DFT results

crystal, symmetry, system, functional, remark, result
Fe6Al9Ge(001) surface, P4mm, -, r2SCAN, -, surface formation energy 1.34 J/m²
BaUS3(010) surface, Pnma, "top layer S, then U and, on the other side, top layer BaS, then S", r²SCAN+rVV10, -, averaged surface energy E_surf 0.70 J/m²
Zr2TiN2(201) surface, C2/m, -, r²SCAN+rVV10, -, work function Φ 2.88 eV
Ba2CaSeO6, Fm-3m, -, r2SCAN, -, effective LO phonon energy ħω_LO 60 meV
Ag3NbS4, P-43m, free holes, r²SCAN+SOC, -, thermoelectric power at room temperature and a carrier density of 1e+18 cm⁻³ 541 μV/K; thermoelectric power at room temperature and a carrier density of 1e+19 cm⁻³ 349 μV/K; thermoelectric power at room temperature and a carrier density of 1e+20 cm⁻³ 193 μV/K; thermoelectric power at room temperature and a carrier density of 1e+21 cm⁻³ 75 μV/K
HfVW, P3m1, at the lattice parameters of TiVW, r2SCAN, -, "density of states N(E) averaged over approximately E_F ± 0.2 eV 1.018 states/eV per atom; average Fermi velocity 3.496 10⁵ m/s; orientationally averaged unscreened plasma frequency 5.588 eV; bare in-plane plasma frequency ω_p,ab 5.241 eV; free-carrier plasma energy in the c direction 6.226 eV; mean ρ_0 × λ over crystal directions 7.077 10⁻¹⁶ Ω m²"
Sc4Ag3Sn, P4/mmm, -, r2SCAN, -, real permittivity ε′ at 633 nm -0.35; imaginary part of the relative permittivity at 633 nm 12
MgFeRhO4, P4122, -, r²SCAN+U, -, mean Mg Bader volume 4.4 Å^3; mean Fe Bader volume 9.8 Å^3; mean Rh Bader volume 11.5 Å^3; mean O Bader volume 12.3 Å^3
V4WMn5, P4/mmm, -, r2SCAN, -, nearest-neighbour V–Mn distance 2.55 Å; nearest-neighbour W–Mn distance 2.64 Å
Ag2SnSiS4, Pmn21, -, r2SCAN, -, electric field gradient (EFG) V_zz at silver nuclei -4.24 ×10²¹ V/m²; electric field gradient asymmetry η at the silver nucleus 0.96; electric field gradient (EFG) V_zz at tin nuclei -11.1 ×10²¹ V/m²; electric field gradient asymmetry η at the tin nucleus 0.00; electric field gradient (EFG) V_zz at silicon nuclei 1.29 ×10²¹ V/m²; electric field gradient asymmetry η at the silicon nucleus 0.88
Mg3Ir2In, Cmmm, -, r2SCAN, -, resistivity–mean free path product along the worst axis 19.5 ×10⁻¹⁶ Ω m²
DyH2Cl, P-3m1, -, r²SCAN+rVV10, 4f moments left out, magnetic moment per atom 0.00 Bohr magnetons per atom
BaAgAuS2, Cmme, -, r2SCAN, -, effective LO phonon energy ħω_LO 20 meV
YCoNiGe2, I-4m2, -, r2SCAN, -, partial DOS of Y 4d states at E_F per eV and Y atom 0.47; partial DOS of Co 3d states at E_F per eV and Co atom 0.59; partial DOS of Ni 3d states at E_F per eV and Ni atom 0.33; partial DOS of Ge 4s states at E_F per eV and Ge atom 0.030; partial DOS of Ge 4p states at E_F per eV and Ge atom 0.19
ordered Mg0.25Zn0.75S0.875Se0.125, P3m1, "tellurium atom occupying a sulfur lattice site (site 4 of 7), site fraction 1/21", TM, doubtful: it includes the strain energy of another functional's geometry, ΔE_sub 1.08 eV
Au2Bi3, P63/mmc, -, r2SCAN, -, min. optical phonon freq. at Γ (imag. as negative) 26.01 cm^-1